DFT results

CsRb2Ir3S6 in Cm, monoclinic by hybrid DFT (HSE06) -> distance from iridium to the closest atom in its first coordination shell 2.388 Å, maximum first-shell Ir–neighbour separation r_max 2.422 Å